First-principles data

| Compound | Symmetry | Method | Result |
|---|---|---|---|
| K2MoTe2 | Cmce | r2SCAN meta-GGA | volume of the unit cell (Z = 24) 4196 Å³; volume per atom 34.97 Å³ |
| BiCrSe$_{2}$ | R$\bar{3}$m, no. 166 | r2SCAN+rVV10 | unit cell volume (hexagonal axes) 292.4 Å³; number of atoms in the cell 12 |